Calculated properties

PBEsol run on intermetallic VRu2Zn (P4/mmm, #123) finished: lowest optical phonon at the zone centre (negative if imaginary) = 35.48 cm⁻¹, resistivity from phonons at 300 K (in the basal plane) = 23.93 μΩ cm, resistivity from phonons at 300 K (along c) = 81.07 μΩ cm, electron-phonon coupling constant λ = 0.812, electrons' mean free path at 300 K = 3.846 nm
CHGNet 0.3.0 (machine-learned potential) run on VRb2Cl3F (Immm, #71), +1.6% uniaxial strain along [001] (remark: not the ground state) finished: lowest optical phonon at the zone centre (negative if imaginary) = 19.95 cm⁻¹
r2SCAN+D3(BJ) run on VWSe3Te (P3m1), on the lattice of NbWSe3Te finished: lowest optical phonon at the zone centre (negative if imaginary) = 20.19 cm⁻¹
r²SCAN run on PtCsO6I (P312, #149) finished: lowest optical phonon at the zone centre (negative if imaginary) = 50.76 cm⁻¹, mean electronic relative permittivity = 3.687, long-wavelength refractive index (mean over directions) = 1.920, birefringence (extraordinary less ordinary index) = -0.459
SevenNet-0 (machine-learned potential) run on Tl4H3F (I4/mmm, #139) (remark: doubtful: it relaxed to a cell whose proportions differ from the given one's by over 8%) finished: lowest optical phonon at the zone centre (negative if imaginary) = -680.0 cm⁻¹
r²SCAN run on AgSi2P3 (Imm2) finished: lowest optical phonon at the zone centre (negative if imaginary) = 54.77 cm⁻¹
r²SCAN run on In2Ge2Te7 (Fd-3m) finished: lowest optical phonon at the zone centre (negative if imaginary) = -49.47 cm⁻¹
PBEsol run on Ca2PtAu3 (R-3m) finished: lowest optical phonon at the zone centre (negative if imaginary) = 54.13 cm⁻¹, resistivity from phonons at 300 K (in the basal plane) = 16.69 μΩ cm, resistivity from phonons at 300 K (along c) = 24.94 μΩ cm, electron-phonon coupling constant λ = 0.301, electrons' mean free path at 300 K = 9.688 nm
PET-OMat-S (machine-learned potential) run on intermetallic Pd3AgCu2 (P-3m1, #164), +2.4% shear strain between [11-20] and [0001] finished: lowest optical phonon at the zone centre (negative if imaginary) = 44.15 cm⁻¹
PBEsol run on Ag2ZnGeSe4 (I-42m) finished: lowest optical phonon at the zone centre (negative if imaginary) = 35.29 cm⁻¹
PBEsol run on calcite-type MgCO3, -1.5% biaxial strain in the (0001) plane finished: lowest optical phonon at the zone centre (negative if imaginary) = 211.9 cm⁻¹
PBEsol+U run on YCuSe2 (yttrium copper selenide) (R-3m, #166) finished: lowest optical phonon at the zone centre (negative if imaginary) = 53.83 cm⁻¹, mean electronic relative permittivity = 6.063, long-wavelength refractive index (mean over directions) = 2.462, birefringence (extraordinary less ordinary index) = 0.100
PET-MAD-S 1.6 (machine-learned potential) run on BaZrN2 (barium zirconium nitride) (P4/nmm, #129) finished: lowest optical phonon at the zone centre (negative if imaginary) = 80.62 cm⁻¹
PET-MAD-S 1.6 (machine-learned potential) run on ordered CdSe0.5Te0.5 (P3m1, #156) finished: lowest optical phonon at the zone centre (negative if imaginary) = 16.45 cm⁻¹
r²SCAN run on Zr2CoSi2 (zirconium cobalt silicide) (C2/m, #12) finished: lowest optical phonon at the zone centre (negative if imaginary) = 127.5 cm⁻¹
PET-MAD-S 1.6 (machine-learned potential) run on GaAl3P2Sb2 (R3m), +1.2% shear strain between [11-20] and [1-100] finished: lowest optical phonon at the zone centre (negative if imaginary) = 44.99 cm⁻¹